With DFT (r2SCAN), we obtain for CdV2O6 (C2/m) a unit cell volume of 245.0 Å³, a number of formula units Z of 2 and a volume per atom of 13.61 Å³.
Calculations on CoPtNi (P-6m2) with DFT (PBEsol) yield a unit cell volume of 36.60 Å³, a number of formula units Z of 1 and a volume per atom of 12.20 Å³.
Calculations on TaAsO5 (P4/n) with DFT (PBEsol) yield a unit cell volume (14 atoms) of 174.2 Å³ and a volume per atom of 12.44 Å³.
Calculations on Li4SrP2 (R-3m) with DFT (PBEsol) yield a unit cell volume (hexagonal axes, 21 atoms) of 364.2 Å³.